compound; space group; system; functional; result
monoclinic Sr3Mg2Sb4; C2/m; -; r²SCAN+rVV10; "average Bader volume of Sr 21.1 Å3; average Bader volume of Mg 7.7 Å3; average Bader volume of Sb 51.6 Å3"
monoclinic SrAg2F6; P2_1/m; -; r2SCAN; E_form -2.24 eV per atom
tetragonal Ga3SbAs2; P4_2/mmc; -; r²SCAN+rVV10; "density 5.41 g/cm3; decomposition energy (negative if stable) 195 meV/atom; atomization energy per atom 3.17 eV per atom; DOS at the Fermi level 0.22 per eV per atom"
tetragonal ZnSnSb2; I-42d; Be incorporated on the Zn sublattice, 1 in 8; r2SCAN; energy of substitution 0.38 eV